rhombohedral RbLiPb2Cl6 (R3) by r²SCAN+rVV10 → normalized first moment of the occupied Cl 3p projected density of states about the VBM -2.05 eV
monoclinic Cs2TeS3 (P21/c) by r²SCAN+rVV10 → normalized first moment of the occupied S 3p projected density of states about the VBM -1.27 eV
monoclinic Ba2SnTe2Se2 (P21/m) by r²SCAN+rVV10 → normalized first moment of the occupied Te 5s projected density of states about the VBM -10.38 eV, Te 5p PDOS per atom integrated over occupied states 4.9, normalized first moment of the occupied Te 5p projected density of states about the VBM -1.64 eV, Se 4p PDOS per atom integrated over occupied states 5.0, normalized first moment of the occupied Se 4p projected density of states about the VBM -2.22 eV
monoclinic Ba2CeAg2S5 (C2/m) by r²SCAN+rVV10 → normalized first moment of the occupied Ce 4f projected density of states about the VBM -1.19 eV, S 3p PDOS per atom integrated over occupied states 5.0, normalized first moment of the occupied S 3p projected density of states about the VBM -2.32 eV
Ac2CuSbS5 (Cmc21) by r²SCAN → normalized first moment of the occupied Sb 5s projected density of states about the VBM -8.30 eV, Sb 5p PDOS per atom integrated over occupied states 2.3, S 3p PDOS per atom integrated over occupied states 4.7, normalized first moment of the occupied S 3p projected density of states about the VBM -3.06 eV
Cs2CuNbS4 (Fddd) by r²SCAN+rVV10 → normalized first moment of the occupied S 3p projected density of states about the VBM -2.35 eV
monoclinic MgCdInCl5 (C2/c) by r²SCAN+rVV10 → normalized first moment of the occupied Cl 3p projected density of states about the VBM -2.77 eV
tetragonal K2Yb2BiAs (P4mm) by r²SCAN+rVV10 → normalized first moment of the occupied Bi 6s projected density of states about the VBM -10.83 eV, Bi 6p PDOS per atom integrated over occupied states 4.1, normalized first moment of the occupied Bi 6p projected density of states about the VBM -2.21 eV, As 4s PDOS per atom integrated over occupied states 1.5, normalized first moment of the occupied As 4s projected density of states about the VBM -10.62 eV, As 4p PDOS per atom integrated over occupied states 4.1
hexagonal CsRbY2S4 (P-6m2) by r²SCAN+rVV10 → normalized first moment of the occupied S 3p projected density of states about the VBM -1.33 eV
tetragonal KLaS4 (P4/nbm) by r²SCAN+rVV10 → normalized first moment of the occupied S 3p projected density of states about the VBM -2.96 eV
orthorhombic RbErZnS3 (Cmcm) by r²SCAN+rVV10 → normalized first moment of the occupied S 3p projected density of states about the VBM -1.78 eV
monoclinic InCr3S5 (C2/m) by r²SCAN → normalized first moment of the occupied S 3p projected density of states about the VBM -3.22 eV
tetragonal BaAg2SiSe4 (I-42m) by r²SCAN+rVV10 → normalized first moment of the occupied Se 4p projected density of states about the VBM -3.49 eV
monoclinic Ag2TeS3 (Cc) by r²SCAN → normalized first moment of the occupied S 3p projected density of states about the VBM -2.90 eV
rhombohedral KNaPb2Cl6 (R3) by r²SCAN+rVV10 → normalized first moment of the occupied Cl 3p projected density of states about the VBM -2.02 eV
trigonal NaBiHgCl6 (P-31c) by r²SCAN+rVV10 → normalized first moment of the occupied Cl 3p projected density of states about the VBM -1.57 eV